Computed values

When LaCoAl₄Si₂ [P4/mmm] is calculated with r²SCAN, the energy above the hull (EAH) is 0.0 meV per atom, the E_coh per atom is 4.53 eV atom⁻¹, the electronic DOS g(E_F) is 0.22 per eV per atom, the bare Sommerfeld coefficient is 4.08 mJ/(mol K²) and the density is 4.33 g/cm3. When AuSbSe [Cm] is calculated with r2SCAN+rVV10, the energy above the hull (EAH) is 38 meV per atom, the E_coh per atom is 3.24 eV atom⁻¹, the electronic DOS g(E_F) is 0.22 per eV per atom, the bare Sommerfeld coefficient is 1.56 mJ/(mol K²), the density is 9.03 g/cm3 and the ΔH_f (incl. SOC) is -0.131 eV atom⁻¹. When TaRu₂Zn [Fm-3m] is calculated with r²SCAN, the energy above the hull (EAH) is 8 meV per atom, the E_coh per atom is 5.90 eV atom⁻¹, the electronic DOS g(E_F) is 0.83 per eV per atom, the bare Sommerfeld coefficient is 7.84 mJ/(mol K²), the density is 12.86 g/cm3 and the ΔH_f (incl. SOC) is -0.403 eV atom⁻¹. We ran PBEsol+DMFT on VWSe3Te [C2/m] and found that its Sommerfeld parameter γ is 13.566 mJ/(mol K²). We ran r²SCAN on La₂Ni₃Si [Fmmm] and found that its energy above the hull (EAH) is 75 meV per atom, its E_coh per atom is 4.87 eV atom⁻¹, its electronic DOS g(E_F) is 0.62 per eV per atom, its bare Sommerfeld coefficient is 8.82 mJ/(mol K²) and its density is 6.74 g/cm3. We ran r²SCAN on Rb₂Zn₂F₇ [Cmmm] and found that its energy above the hull (EAH) is 68 meV per atom, its E_coh per atom is 3.47 eV atom⁻¹, its electronic DOS g(E_F) is 0.11 per eV per atom, its bare Sommerfeld coefficient is 2.9 mJ/(mol K²) and its density is 4.04 g/cm3. We ran r²SCAN on CaCo₅Si₃ [Cmcm] and found that its energy above the hull (EAH) is 56 meV per atom, its E_coh per atom is 4.77 eV atom⁻¹, its electronic DOS g(E_F) is 0.43 per eV per atom, its bare Sommerfeld coefficient is 9.09 mJ/(mol K²) and its density is 5.65 g/cm3. We ran r²SCAN on Mg2Ni3Sn2 [R3m] and found that its energy above the hull (EAH) is 0.0 meV per atom, its E_coh per atom is 3.69 eV atom⁻¹, its electronic DOS g(E_F) is 0.49 per eV per atom, its bare Sommerfeld coefficient is 8.12 mJ/(mol K²), its density is 6.86 g/cm3 and its ΔH_f (incl. SOC) is -0.276 eV atom⁻¹.